Formula, Space group, Functional, Result
MgGa2, R32, r2SCAN, volume of the unit cell (hexagonal axes) 332.9 Å³; number of atoms in the cell 18
rhombohedral LiZnSeH, R-3m, PET-OMAD-S (machine-learned potential), cell volume V (hexagonal axes) 375.6 Å³; number of formula units Z 6; volume per atom 15.65 Å³
Tl2SnCl6, Fm-3m, PBE, volume of the conventional unit cell (36 atoms) 1084 Å³
orthorhombic Zn3Ag5, Amm2, vdW-DF-C09, unit cell volume (Z = 2) 247.5 Å³; volume per atom 15.47 Å³
tetragonal Ba2BiVN4, P4mm, PBEsol, unit-cell volume 141.0 Å³; number of atoms in the cell 8
orthorhombic perovskite magnesium metagermanate, -, r2SCAN, unit cell volume 183.4 Å³; number of formula units Z 4; volume per atom 9.170 Å³
cubic NiGe2 (nickel digermanide), Fm-3m, SevenNet-0 (machine-learned potential), cell volume V (12 atoms) 190.0 Å³; volume per atom 15.83 Å³
trigonal Hf2NbN3, P-3m1, PBE, conventional cell volume 68.17 Å³; number of formula units Z 1
Au3Al, I4/mmm, PBEsol, unit-cell volume 131.0 Å³; number of formula units Z 2; volume per atom 16.37 Å³
cubic NaMn3V4O12, Im-3, r2SCAN, conventional cell volume (40 atoms) 393.6 Å³
trigonal CsNaSnF6, P3m1, PBEsol, cell volume V 158.0 Å³; number of formula units Z 1
orthorhombic ordered Nb0.25Ta0.75Si, Pmm2, PET-OMat-S (machine-learned potential), volume of the unit cell (8 atoms) 129.1 Å³